DFT results

Q: What does r2SCAN+U+rVV10 give for RuTiCl6 in P31m, No. 157?
A: The electron DOS mass mde is 6.4 m_e, the effective density of states in the conduction band at 300 K is 4e+20 cm⁻³, the splitting between the lowest and second-lowest conduction bands is 0.00 eV, the mh* is 15 m_e, the DOS effective mass m*_DOS (holes) is 26 m_e and the effective valence band density of states (300 K) is 3.4e+21 cm⁻³.